DFT results

crystal, symmetry, system, observed, functional, E_surf [J/m2]
KSbS₂(112̄) slab, C2/c, -, -, r2SCAN+rVV10, 0.33
Zr₆B₂CS₃(100) slab, C2/m, 22.5 Å film, -, GGA-PBEsol, 1.34
ceria (CeO₂), Fm3̄m, (111) facet, "CeO2 (Fm-3m): mean surface energy = 0.86 J/m² (surface enthalpy, hydrated surface, averaged over facets, calorimetry on nanoparticles)", r2SCAN meta-GGA, 0.86
Co₉Si₄B₂(001) slab, I4̄2m, -, -, r2SCAN meta-GGA, 2.14